## orthorhombic Ag2HgSiS4 (space group Pmn2_1, No. 31)
r2SCAN results
effective mass of electrons along the crystallographic a axis: 0.19 mₑ
effective electron mass in the c direction: 0.22 mₑ
electron effective mass along b: 0.27 mₑ

## ThOSe (space group P4/nmm)
r2SCAN results
in-plane (ab) electron effective mass: 0.40 mₑ
effective electron mass in the c direction: 1.1 mₑ

## monoclinic Bi2MgS4 (space group C2/m, No. 12)
r2SCAN results
electron effective mass along b: 0.21 mₑ
electron m* at 2° relative to the c axis: 0.52 mₑ
mn* at 2° to the bc-plane normal: 1.2 mₑ

## tetragonal K2PbCdCl6 (space group P4mm, No. 99)
r2SCAN+rVV10 results
in-plane (ab) electron effective mass: 0.32 mₑ
effective electron mass in the c direction: 1.6 mₑ

## tetragonal CrVAsO6 (space group P4_2nm, No. 102)
r2SCAN+U results
in-plane (ab) electron effective mass: 2.6 mₑ

## monoclinic UI3Cl (space group C2/m, No. 12)
r2SCAN+rVV10 results
me* (24° from [10−1]): 1.6 mₑ
electron effective mass along b: 2.5 mₑ
me* (6° from [101]): 16 mₑ

## monoclinic AgPt(SO4)2 (space group C2/m, No. 12)
r2SCAN results
me* (⊥ bc): 2.2 mₑ
electron effective mass along b: 2.7 mₑ
effective electron mass in the c direction: 28 mₑ

## monoclinic Sr3BiMnO6 (space group P2_1/c, No. 14)
r2SCAN+U results
electron effective mass at 4° from c*: 0.39 mₑ
electron effective mass along a direction 4° from [100]: 0.40 mₑ

## K2CaTiO4 (space group Pmn21)
r2SCAN results
effective electron mass in the c direction: 0.62 mₑ
effective mass of electrons along the crystallographic a axis: 0.69 mₑ
electron effective mass along b: 0.78 mₑ

## triclinic H5As3O10 (space group P-1, No. 2)
r2SCAN+rVV10 results
me* (8° from [1−1−1]): 0.49 mₑ
me* (22° from [101]): 0.57 mₑ
me* (17° from [110]): 0.59 mₑ

## trigonal LiTlTiF6 (space group P312, No. 149)
r2SCAN results
effective electron mass in the c direction: 24 mₑ

## monoclinic C10H22Cl4N2Pt (space group P2_1/c, No. 14)
r2SCAN+rVV10 results
effective electron mass in the c direction: 2.2 mₑ
electron effective mass along b: 3.1 mₑ

## monoclinic Tl3Ca2NpSe6 (space group C2/m, No. 12)
r2SCAN+rVV10 results
electron effective mass along b: 3.2 mₑ
electron effective mass along a direction 3° from [100]: 5.5 mₑ
electron effective mass at 3° from c*: 11 mₑ

## tetragonal NaLiCu2F8 (space group I422, No. 97)
r2SCAN results
in-plane (ab) electron effective mass: 7.2 mₑ
effective electron mass in the c direction: 1.8 mₑ

## Cs2CaAg2(SCN)6·2H2O (space group P21/c)
r2SCAN+rVV10 results
electron effective mass along b: 0.99 mₑ
electron effective mass along a direction 10° from [100]: 1.3 mₑ
electron effective mass at 10° from c*: 2.6 mₑ

## HgH2S (space group C2/m)
r2SCAN+rVV10 results
effective mass of electrons along the crystallographic a axis: 0.12 mₑ
electron effective mass along b: 0.74 mₑ
effective electron mass in the c direction: 1.4 mₑ

## monoclinic LuBiO4 (space group C2/c, No. 15)
r2SCAN results
electron m* at 4° relative to the c axis: 0.27 mₑ
electron effective mass along b: 0.33 mₑ
mn* at 4° to the bc-plane normal: 0.37 mₑ

## rhombohedral CaZrO3 (space group R3c, No. 161)
r2SCAN results
in-plane (ab) electron effective mass: 3.4 mₑ
effective electron mass in the c direction: 1.3 mₑ

## monoclinic BaMo2TeO9
r2SCAN results
electron effective mass along a direction 2° from [100]: 5.3 mₑ
electron effective mass along b: 7.7 mₑ
electron effective mass at 2° from c*: 25 mₑ

## trigonal Ti3SBr7 (space group P3m1, No. 156)
r2SCAN+U+rVV10 results
in-plane (ab) electron effective mass: 1.9 mₑ
effective electron mass in the c direction: 22 mₑ

## tetragonal SrCaFe2As2F2 (space group P4mm, No. 99)
r2SCAN results
in-plane (ab) electron effective mass: 1.6 mₑ
effective electron mass in the c direction: 26 mₑ

## C16H12F3NO4 (space group P-1)
r2SCAN+rVV10 results
effective electron mass in the c direction: 2.4 mₑ
electron effective mass along a direction 14° from [100]: 4.6 mₑ

## monoclinic Ag2CO2Br2 (space group C2/m, No. 12)
r2SCAN+rVV10 results
electron effective mass at 2° from c*: 0.68 mₑ
conduction-band effective mass normal to that direction: 0.44 mₑ

## NaBr11 (space group P-1)
r2SCAN+rVV10 results
me* (7° from [1−10]): 0.38 mₑ
me* (10° from [11−1]): 1.1 mₑ
electron m* at 18° relative to the c axis: 7.5 mₑ

## monoclinic Cs3VO3S (space group P2_1/m, No. 11)
r2SCAN+rVV10 results
electron effective mass along b: 3.0 mₑ
electron effective mass along a direction 19° from [100]: 3.4 mₑ
electron effective mass at 19° from c*: 6.1 mₑ

## RbNd(CO3)2 (space group C2/c)
r2SCAN results
mn* at 4° to the bc-plane normal: 0.91 mₑ
electron effective mass along b: 1.0 mₑ
electron m* at 4° relative to the c axis: 2.8 mₑ

## CsNiH3 (space group P63/mmc)
r2SCAN results
in-plane (ab) electron effective mass: 3.0 mₑ
effective electron mass in the c direction: 0.50 mₑ

## triclinic C28H20N2O4 (space group P-1, No. 2)
r2SCAN+rVV10 results
electron effective mass along a direction 8° from [100]: 4.5 mₑ
conduction-band effective mass at 8° to the b direction: 14 mₑ

## Tl2ThSnTe4 (space group P2/m)
r2SCAN+rVV10 results
electron effective mass along b: 0.51 mₑ
effective mass of electrons in the [101] direction: 3.0 mₑ

## orthorhombic Na2AcTcN4 (space group Pmn2_1, No. 31)
r2SCAN results
effective electron mass in the c direction: 1.5 mₑ
effective mass of electrons along the crystallographic a axis: 2.5 mₑ
electron effective mass along b: 3.0 mₑ

## KEuBr3 (space group Cmcm)
r2SCAN+rVV10 results
effective mass of electrons along the crystallographic a axis: 0.37 mₑ
electron effective mass along b: 1.0 mₑ
effective electron mass in the c direction: 1.9 mₑ

## orthorhombic Rb5GdO4 (space group Pmmn, No. 59)
r2SCAN+rVV10 results
effective mass of electrons along the crystallographic a axis: 0.45 mₑ
electron effective mass along b: 0.47 mₑ
effective electron mass in the c direction: 0.50 mₑ